First-principles data

## Nb₂MoSi₂ in P4/mbm
PBEsol+DMFT results
Sommerfeld coefficient: 8.380 mJ/(mol K²)